{"formula": "Zn2SnO4", "sg": "Cmmm", "case": "Li on Zn's site, in the growth that favours it most", "xc": "r2SCAN with HSE06 band edges", "remark": "further charges may be stable", "formation energy with the Fermi level at midgap [eV]": 1.16}
{"formula": "In2P4Sr3", "sg": "Pnnm, No. 58", "case": "H interstitial, in the growth that favours it most", "xc": "r2SCAN+rVV10 with HSE06 band edges", "formation energy with the Fermi level at midgap [eV]": 1.04}
{"formula": "nordenskiöldine (B2CaO6Sn)", "case": "antisite Ca on the Sn sublattice, in the growth that favours it most", "xc": "r2SCAN with HSE06 band edges", "remark": "further charges may be stable", "formation energy with the Fermi level at midgap [eV]": 1.81}
{"formula": "Ca4GeP4", "sg": "P4_2/nmc, No. 137", "case": "O substituting for P, in the growth that favours it most", "xc": "r2SCAN with HSE06 band edges", "formation energy with the Fermi level at midgap [eV]": 1.47}